Computed values

With HSE06, we obtain for Hf4MoIr3 (space group I4/mmm) a cell volume of 278.5 Å³ and a number of atoms in the cell of 16.
With MACE-MPA-0 (machine-learned potential), we obtain for Sr$_2$SbBr (space group P4/mmm) a unit cell volume (Z = 1) of 145.1 Å³ and a volume per atom of 36.27 Å³.
With r²SCAN, we obtain for LiSn2F5 (space group Cc) a conventional cell volume (32 atoms) of 476.8 Å³.
With r²SCAN, we obtain for Sr6MgPd (space group Amm2) a conventional cell volume of 725.3 Å³ and a number of atoms in the cell of 16.
Calculations on V6FeP (space group I4/mmm) with r²SCAN yield a unit cell volume of 201.4 Å³, a number of atoms in the cell of 16 and a volume per atom of 12.59 Å³.
With r²SCAN+rVV10, we obtain for LiYbMn$_2$P$_2$ (space group P-3m1) (remark: not the ground state; doubtful) a unit cell volume (6 atoms) of 81.28 Å³.
Calculations on CsAlH$_2$ (space group Cmcm) with r²SCAN yield a conventional cell volume of 382.6 Å³, a number of atoms in the cell of 16 and a volume per atom of 23.91 Å³.
Calculations on Cs$_3$BaGe$_2$Cl$_9$ (space group P-3m1) with r²SCAN+rVV10 yield a unit cell volume of 492.3 Å³ and a number of formula units Z of 1.
With vdW-DF, we obtain for GaAlBi$_2$ (space group R3m) a cell volume V (hexagonal axes) of 428.3 Å³ and a number of formula units Z of 3.
With LDA, we obtain for VMo$_2$TaS$_8$ (space group Pmm2) a cell volume of 202.4 Å³ and a number of atoms in the cell of 12.
With r²SCAN, we obtain for BaPd$_2$GaAl (space group P4/nmm) a unit cell volume (10 atoms) of 214.7 Å³.
Calculations on Zn2PN3 (space group Cmc21) with r²SCAN yield a unit cell volume of 250.6 Å³ and a number of formula units Z of 4.